DFT results

| Crystal | Space group | Theory | Result |
|---|---|---|---|
| AgLi5Se4 | C2/m, #12 | PBEsol+D3 | cell volume (20 atoms) 426.1 Å³ |
| CH3Cl | Cmc21, #36 | PBEsol+D3(BJ) | cell volume (20 atoms) 205.3 Å³ |
| niobium diarsenide (NbAs2) | C2/m, #12 | r2SCAN meta-GGA | volume of the unit cell 218.3 Å³; number of atoms in the cell 12; volume per atom 18.19 Å³ |
| Ta2HfGaN2 | P63/mmc, #194 | r2SCAN meta-GGA | unit cell volume (12 atoms) 157.3 Å³ |
| zinc-blende magnesium telluride | - | r2SCAN+rVV10 | unit cell volume 267.8 Å³; number of formula units Z 4 |
| Cd2Zn2Mn3Sc2 | Fmm2, #42 | SevenNet-0 (machine-learned potential) | cell volume 590.7 Å³; number of formula units Z 4; volume per atom 16.41 Å³ |
| Ga3Al2As5 | I-4m2 | r2SCAN meta-GGA | cell volume (20 atoms) 456.0 Å³ |
| Lu2CdS4 | Fd-3m | r2SCAN meta-GGA | volume of the conventional unit cell (56 atoms) 1353 Å³; volume per atom 24.16 Å³ |
| PdNiF10 | P-1, #2 | rev-vdW-DF2 | cell volume V (12 atoms) 146.3 Å³ |
| SnGe | P-6m2, #187 | DFT (PBEsol) | conventional cell volume 228.5 Å³; number of formula units Z 4; volume per atom 28.57 Å³ |
| LaKSTe | R3m, #160 | DFT (PBE) | cell volume (hexagonal axes, 12 atoms) 410.2 Å³ |
| Sc4Si2TeSe | P2/m, #10 | r2SCAN meta-GGA | volume of the unit cell 175.5 Å³; number of atoms in the cell 8; volume per atom 21.94 Å³ |